First-principles data

With r²SCAN, we obtain for La on an AlN(000-1) substrate an areal energy density of the interface of 1.19 J/m2.
With r²SCAN, we obtain for TiAl on ZnSe(001) an areal energy density of the interface of 0.308 J/m2.
Calculations on CaGe2 on InP(110) with r²SCAN yield an areal energy density of the interface of 0.02 J/m2.
With r²SCAN, we obtain for VP on Ge(111) an areal energy density of the interface of 1.64 J/m2.
Calculations on TaB2 on an In2AsP(110) substrate with r²SCAN yield an areal energy density of the interface of 1.11 J/m2.
Calculations on Hf on BAs(110) with r²SCAN yield an areal energy density of the interface of -1.19 J/m2.
Calculations on TiGe2 on 3C-SiC(110) with r²SCAN yield an areal energy density of the interface of 2.11 J/m2.
Calculations on Y5Sn3 on a β-Ga2O3(-201) substrate with r²SCAN yield an areal energy density of the interface of -4.26 J/m2.
With r²SCAN, we obtain for Pt2Si on an InGaP2(001) substrate an areal energy density of the interface of 0.541 J/m2.
With r²SCAN, we obtain for Cd on an AlGaSb2(001) substrate an areal energy density of the interface of 0.438 J/m2.
Calculations on ScNi on SiGe(001) with r²SCAN yield an areal energy density of the interface of -0.54 J/m2.
With r²SCAN, we obtain for YSi on AlGaSb2(001) an areal energy density of the interface of 0.106 J/m2.